Computed values

With r2SCAN+rVV10, we obtain for Nb5AlSn2 (I4/mcm) a volume of the unit cell (32 atoms) of 587.2 Å³. Calculations on TaZnGaGe (I-4m2) with rMS-RPBEl yield a volume of the unit cell (8 atoms) of 124.4 Å³ and a volume per atom of 15.55 Å³. With r2SCAN, we obtain for HfVO4 (Pc) a volume of the unit cell of 126.3 Å³ and a number of atoms in the cell of 12. Calculations on ZrS2 (zirconium disulfide) (Pbcn) with SevenNet-0 (machine-learned potential) yield a volume of the unit cell (Z = 12) of 831.4 Å³. With PBE, we obtain for ScPb2NbO6 (P4/mmm) a volume of the unit cell of 138.3 Å³ and a number of formula units Z of 1. With r2SCAN+rVV10, we obtain for CsMgFeS3 (Cmcm) a volume of the unit cell (Z = 4) of 592.6 Å³ and a volume per atom of 24.69 Å³. With r2SCAN+D3(BJ), we obtain for MgZnGa (P-6m2) a volume of the unit cell of 50.73 Å³, a number of formula units Z of 1 and a volume per atom of 16.91 Å³. With SevenNet-0 (machine-learned potential), we obtain for CaZnHf2O4F4 (Cm) a volume of the unit cell (24 atoms) of 291.7 Å³. Calculations on Co4PtNi (P6/mmm) with EAM (force field) yield a volume of the unit cell (6 atoms) of 68.82 Å³ and a volume per atom of 11.47 Å³. With rev-vdW-DF2, we obtain for SbTe2 (C2/m) a volume of the unit cell (Z = 8) of 808.3 Å³ and a volume per atom of 33.68 Å³. Calculations on TaMoRu3Co3 (P-4m2) with r2SCAN yield a volume of the unit cell of 103.7 Å³ and a number of atoms in the cell of 8. Calculations on half-Heusler LiMgSb with r2SCAN yield a volume of the unit cell (Z = 4) of 291.8 Å³. Calculations on Cs2KI3 (P-3m1) with PET-OMat-S (machine-learned potential) yield a volume of the unit cell of 333.8 Å³ and a number of formula units Z of 1. With r2SCAN+rVV10, we obtain for Ba2Au3ZnBi4 (P-4m2) a volume of the unit cell of 284.7 Å³ and a number of formula units Z of 1. With HSE06, we obtain for SiC (silicon carbide) (P3m1) a volume of the unit cell of 102.8 Å³, a number of atoms in the cell of 10 and a volume per atom of 10.28 Å³. Calculations on KNbN2 (P41212) with r2SCAN yield a volume of the unit cell of 297.8 Å³ and a number of atoms in the cell of 16. With WC, we obtain for InAl3N4 (Pm) a volume of the unit cell of 93.84 Å³, a number of atoms in the cell of 8 and a volume per atom of 11.73 Å³. With PET-OMat-S (machine-learned potential), we obtain for Mo3Si (Fm-3m) a volume of the unit cell (Z = 4) of 238.0 Å³ and a volume per atom of 14.88 Å³. With SCAN, we obtain for MgSnN2 (Cm) a volume of the unit cell (Z = 4) of 223.0 Å³. Calculations on Cr (Im-3m) with PBEsol yield a volume of the unit cell (2 atoms) of 22.33 Å³ and a volume per atom of 11.16 Å³. With r2SCAN, we obtain for Ti2Pd8Sb (C2/m) a volume of the unit cell (Z = 2) of 342.1 Å³ and a volume per atom of 15.55 Å³. With PBEsol, we obtain for Pb2HfZrO6 (P4/mmm) a volume of the unit cell (10 atoms) of 140.4 Å³. Calculations on SrCuIn (C2/m) with r2SCAN yield a volume of the unit cell of 306.8 Å³ and a number of formula units Z of 4. Calculations on ZrFeAl (Amm2) with r2SCAN yield a volume of the unit cell of 387.8 Å³ and a number of formula units Z of 8.